First-principles data

calcium aluminum oxide (Ca₃Al₂O₆) (#139)
functional: derived from r2SCAN and from AFQMC on cohesion (with the RPA's size correction)
cohesive energy per volume by AFQMC: 0.514 eV/Å³

MgCdSi2P4 (I-4)
functional: derived from r2SCAN and from AFQMC on cohesion (with the RPA's size correction)
cohesive energy per volume by AFQMC: 0.175 eV/Å³